Calculated properties

* Al<sub>8</sub>Ba<sub>3</sub> (Immm): GGA-PBE volumetric mass density 3.44 g/cm³, energy relative to competing phases 45 meV per atom, E<sub>coh</sub> 3.22 eV atom⁻¹, N(E<sub>F</sub>) 0.62 per eV per atom